Calculated properties

Task: estimate the r2SCAN result for CoNi9Rh2 (P4/mmm).
Answer: bulk resistivity times mean free path along the axis where the product is largest 8.38 ×10⁻¹⁶ Ω m² and transport spin polarization P_t 39 %

Q: What does PET-OMat-S (machine-learned potential) give for HfWV2C4 (C2/m)?
A: The mean atomic volume is 10 Å³ per atom.

Q: What does r2SCAN give for PbAt4O12 (P-1, no. 2)?
A: The mean Pb Bader volume is 14.4 Å³, the mean At Bader volume is 16.1 Å³ and the mean O Bader volume is 15.9 Å³.

Task: estimate the HSE06 result for CuCdSnO4 (Imma, no. 74).
Answer: calculated energy gap 2.5 eV